Computed values

We ran PBE0 on the yttrium–lanthanum complex (YHf–LaZr) in HZO [Pc] (ordered alloy) (remark: the host may rearrange around La_Zr–Y_Hf(+2); the host may rearrange around La_Zr(+1); the host may rearrange around Y_Hf(+1)) and found that its E<sub>b</sub> (La<sub>Zr</sub><sup>1+</sup> + Y<sub>Hf</sub><sup>1+</sup> -> (La<sub>Zr</sub>–Y<sub>Hf</sub>)<sup>2+</sup>, energy cost of separating the pair) is 0.85 eV.
When the hafnium–hafnium complex (HfIn–HfIn) in bixbyite indium oxide [Ia-3] is calculated with PBE0, the E<sub>b</sub> (Hf<sub>In</sub><sup>1+</sup> + Hf<sub>In</sub><sup>1+</sup> -> (Hf<sub>In</sub>–Hf<sub>In</sub>)<sup>2+</sup>, energy cost of separating the pair) is -0.30 eV.
When the tin–nitrogen complex (SnZn–NO) in zincite (zinc oxide) is calculated with HSE06 (remark: the host may rearrange around N_O(+3)), the E<sub>b</sub> (Fermi energy at the valence band edge, energy cost of separating the pair) is -0.93 eV.
We ran HSE06 on As on Si's site next to interstitial C in diamond cubic Si [Fd-3m] and found that its E<sub>b</sub> (As<sub>Si</sub><sup>1+</sup> + C<sub>i</sub><sup>0</sup> -> (As<sub>Si</sub>–C<sub>i</sub>)<sup>1+</sup>, energy cost of separating the pair) is 0.21 eV, its E<sub>b</sub> (As<sub>Si</sub><sup>1+</sup> + C<sub>i</sub><sup>1-</sup> -> (As<sub>Si</sub>–C<sub>i</sub>)<sup>0</sup>, energy cost of separating the pair) is 0.55 eV and its E<sub>b</sub> (As<sub>Si</sub><sup>1+</sup> + C<sub>i</sub><sup>1-</sup> + e⁻ -> (As<sub>Si</sub>–C<sub>i</sub>)<sup>1-</sup>, energy cost of separating the pair) is 0.87 eV.
We ran HSE06 on Li on Al's site next to Li on Al's site in wurtzite AlN [P63mc] (remark: Li_Al–Li_Al can rearrange into a lower defect) and found that its E<sub>b</sub> (Fermi energy at mid-gap, energy cost of separating the pair) is -1.54 eV.
When the tantalum–silicon complex (TaHf–SiHf) in hafnium oxide [Pca2<sub>1</sub>] is calculated with r2SCAN (remark: some electrons of Si_Hf–Ta_Hf(-6) may be the host's own; Si_Hf–Ta_Hf(-6) may not be converged; the host may rearrange around Si_Hf–Ta_Hf(-6); some electrons of Ta_Hf(-4) may be the host's own), the E<sub>b</sub> (Si<sub>Hf</sub><sup>2-</sup> + Ta<sub>Hf</sub><sup>4-</sup> -> (Si<sub>Hf</sub>–Ta<sub>Hf</sub>)<sup>6-</sup>, energy cost of separating the pair) is -0.69 eV.
When the silicon–hafnium complex (SiAl–HfAl) in theta-alumina is calculated with r2SCAN, the E<sub>b</sub> (Hf<sub>Al</sub><sup>1+</sup> + Si<sub>Al</sub><sup>1+</sup> -> (Hf<sub>Al</sub>–Si<sub>Al</sub>)<sup>2+</sup>, energy cost of separating the pair) is -0.42 eV, the E<sub>b</sub> (Hf<sub>Al</sub><sup>1-</sup> + Si<sub>Al</sub><sup>1+</sup> -> (Hf<sub>Al</sub>–Si<sub>Al</sub>)<sup>0</sup>, energy cost of separating the pair) is 1.29 eV, the E<sub>b</sub> (Hf<sub>Al</sub><sup>1-</sup> + Si<sub>Al</sub><sup>0</sup> -> (Hf<sub>Al</sub>–Si<sub>Al</sub>)<sup>1-</sup>, energy cost of separating the pair) is 1.45 eV and the E<sub>b</sub> (Hf<sub>Al</sub><sup>1-</sup> + Si<sub>Al</sub><sup>1-</sup> -> (Hf<sub>Al</sub>–Si<sub>Al</sub>)<sup>2-</sup>, energy cost of separating the pair) is 1.32 eV.
We ran r2SCAN on the nitrogen–carbon complex (N<sub>i</sub>–C<sub>Ga</sub>) in α-gallium nitride and found that its E<sub>b</sub> (C<sub>Ga</sub><sup>1+</sup> + N<sub>i</sub><sup>2+</sup> -> (C<sub>Ga</sub>–N<sub>i</sub>)<sup>3+</sup>, energy cost of separating the pair) is 1.56 eV, its E<sub>b</sub> (C<sub>Ga</sub><sup>1+</sup> + N<sub>i</sub><sup>1+</sup> -> (C<sub>Ga</sub>–N<sub>i</sub>)<sup>2+</sup>, energy cost of separating the pair) is 1.35 eV, its E<sub>b</sub> (C<sub>Ga</sub><sup>1+</sup> + N<sub>i</sub><sup>0</sup> -> (C<sub>Ga</sub>–N<sub>i</sub>)<sup>1+</sup>, energy cost of separating the pair) is 2.38 eV and its E<sub>b</sub> (C<sub>Ga</sub><sup>1+</sup> + N<sub>i</sub><sup>1-</sup> -> (C<sub>Ga</sub>–N<sub>i</sub>)<sup>0</sup>, energy cost of separating the pair) is 3.61 eV.
When the zinc–tungsten complex (ZnGa–WIn) in IGZO [P2/m] (ordered alloy) is calculated with r2SCAN (remark: W_In(+3) may not be converged), the E<sub>b</sub> (W<sub>In</sub><sup>3+</sup> + Zn<sub>Ga</sub><sup>1-</sup> -> (W<sub>In</sub>–Zn<sub>Ga</sub>)<sup>2+</sup>, energy cost of separating the pair) is 0.96 eV.
When Al on Zr's site next to Y on Zr's site in monoclinic ZrO2 [P21/c] is calculated with PBE0 (remark: the host may rearrange around Al_Zr–Y_Zr(0); the host may rearrange around Al_Zr(+1)), the E<sub>b</sub> (Al<sub>Zr</sub><sup>1+</sup> + Y<sub>Zr</sub><sup>1-</sup> -> (Al<sub>Zr</sub>–Y<sub>Zr</sub>)<sup>0</sup>, energy cost of separating the pair) is 1.70 eV.